DFT results

Ca3Pd2Ga2 intermetallic [Pbcm]; DFT (r2SCAN); bulk modulus 59 GPa
Cd7SSe4Te2 [R-3m]; MACE-MPA-0 (machine-learned potential); bulk modulus 51 GPa
YMg3Ni intermetallic [P2_1/m]; DFT (r2SCAN); bulk modulus 52 GPa
GaAl2N3 (gallium aluminum nitride) [Cc]; DFT (r2SCAN); bulk modulus 206 GPa
MoCu3Te4 (molybdenum copper telluride) [P-43m]; PET-OMat-S (machine-learned potential); bulk modulus 27 GPa
Ta2V3Cr intermetallic [R-3m]; DFT (r2SCAN); bulk modulus 224 GPa
Sr2ZnBiN (strontium zinc bismuth nitride) [P2_1/m]; r2SCAN+rVV10; bulk modulus 48 GPa
Ca3Ag2Ga9 intermetallic [Immm]; DFT (r2SCAN); bulk modulus 66 GPa
SrMg2Au2 intermetallic [I4/mmm]; DFT (r2SCAN); bulk modulus 57 GPa
Ag3GeS4 [I-42m]; hybrid DFT (HSE06); bulk modulus 58 GPa
MgCu2SiS4 [I-42m]; DFT (r2SCAN); bulk modulus 81 GPa
Nb4VC2N3 [P-6m2]; DFT-PBEsol; bulk modulus 317 GPa